Simulation summary

At the r²SCAN+rVV10 level, barium yttrium telluride (Ba2YTe3) [C2/m] shows a shear modulus G of 23.7 GPa, an E-modulus of 59.8 GPa, a Poisson's coefficient ν of 0.26, a mass density of 5.55 g/cm3, a bulk modulus (K) of 42.2 GPa and a universal elastic anisotropy index of 2.1.

Measurements on Li3AlB2O6 (P-1) find a density of 2.388 g/cm³ (calculated from X-ray cell, X-ray diffraction). At the r2SCAN level, Li3AlB2O6 [P-1] shows a shear modulus G of 43.2 GPa, an E-modulus of 108 GPa, a Poisson's coefficient ν of 0.25, a mass density of 2.41 g/cm3, a bulk modulus (K) of 58.9 GPa and a universal elastic anisotropy index of 2.2.

According to r²SCAN+U, Fe7Ca3Si6O24 [P1] has a shear modulus G of 76.8 GPa, an E-modulus of 198 GPa, a Poisson's coefficient ν of 0.29, a mass density of 4.17 g/cm3, a bulk modulus (K) of 155 GPa and a universal elastic anisotropy index of 0.04.

According to r²SCAN+U, NaBiFeNbO6 [R3] has a shear modulus G of 57 GPa and an E-modulus of 144 GPa.

At the r²SCAN+U level, barium titanium molybdenum oxide (Ba3TiMo2O9) [C2] shows a shear modulus G of 99.9 GPa, an E-modulus of 251 GPa, a Poisson's coefficient ν of 0.25, a mass density of 6.60 g/cm3, a bulk modulus (K) of 169 GPa and a universal elastic anisotropy index of 0.02.

At the r2SCAN level, yttrium bismuth oxide (Y3BiO6) [R-3] shows a shear modulus G of 56.0 GPa, an E-modulus of 148 GPa, a Poisson's coefficient ν of 0.32, a mass density of 6.11 g/cm3, a bulk modulus (K) of 141 GPa and a universal elastic anisotropy index of 0.14.

According to r2SCAN, Sr2LaNi4Ga2 [C2/m] has a shear modulus G of 22.2 GPa, an E-modulus of 58.3 GPa, a Poisson's coefficient ν of 0.31, a mass density of 6.17 g/cm3, a bulk modulus (K) of 49.5 GPa and a universal elastic anisotropy index of 1.7.

According to r2SCAN, ZrCo2Ge2 [I4/mmm] has a shear modulus G of 76.8 GPa, an E-modulus of 198 GPa, a Poisson's coefficient ν of 0.29, a mass density of 8.08 g/cm3, a bulk modulus (K) of 157 GPa and a universal elastic anisotropy index of 0.14.

According to r²SCAN+rVV10, cesium rubidium scandium oxide (CsRbSc2O4) [P4mm] has a shear modulus G of 28 GPa and an E-modulus of 72 GPa.

At the r2SCAN level, Nb10Ge6N [P-31m] shows a shear modulus G of 102 GPa, an E-modulus of 261 GPa, a Poisson's coefficient ν of 0.28, a mass density of 8.49 g/cm3, a bulk modulus (K) of 198 GPa and a universal elastic anisotropy index of 0.07.

According to r2SCAN, intermetallic AgZn6Al5 [C2/m] has a shear modulus G of 32.1 GPa, an E-modulus of 86.1 GPa, a Poisson's coefficient ν of 0.34, a mass density of 5.72 g/cm3, a bulk modulus (K) of 90.2 GPa and a universal elastic anisotropy index of 1.6.

According to r2SCAN, ScNa4SbO6 [C2] has a shear modulus G of 60.8 GPa, an E-modulus of 149 GPa, a Poisson's coefficient ν of 0.23, a mass density of 4.14 g/cm3, a bulk modulus (K) of 90.0 GPa and a universal elastic anisotropy index of 0.53.